DFT results

formula	symmetry	theory	result
rhombohedral GaAlAsSb	R3m, No. 160	PET-OMat-S+D3(BJ) (machine-learned potential)	conventional cell volume (hexagonal axes) 308.5 Å³; number of formula units Z 3
monoclinic SrZn15S16	P21, No. 4	r2SCANh	conventional cell volume 1304 Å³; number of formula units Z 2
AlInNb2O8	Cm	PET-OMAD-S (machine-learned potential)	conventional cell volume 313.9 Å³; number of atoms in the cell 24; volume per atom 13.08 Å³
WC-type ZrS	-	DFT (r2SCAN)	conventional cell volume 35.78 Å³; number of formula units Z 1
monoclinic ScYSe3	P21/m, No. 11	DFT (PBEsol)	conventional cell volume (Z = 2) 256.7 Å³
monoclinic TaNbV2O10	Pm, No. 6	DFT (PBEsol)	conventional cell volume 180.8 Å³; number of atoms in the cell 14
orthorhombic CaNbV2N5	Cmcm, No. 63	DFT (r2SCAN)	conventional cell volume (Z = 4) 381.6 Å³
NiPtBi2	P-3m1	DFT (PBEsol)	conventional cell volume (4 atoms) 83.01 Å³
BaCaAu4Sn2	R-3m	DFT (r2SCAN)	conventional cell volume (hexagonal axes) 590.4 Å³; number of formula units Z 3; volume per atom 24.60 Å³
tetragonal Ir3Ge	I4/mcm, No. 140	DFT-LDA	conventional cell volume 224.9 Å³; number of atoms in the cell 16
δ-NbN	-	revPBE	conventional cell volume 87.29 Å³; number of formula units Z 4; volume per atom 10.91 Å³
cubic BaSrZrTiO6	F-43m, No. 216	DFT (r2SCAN)	conventional cell volume 535.8 Å³; number of formula units Z 4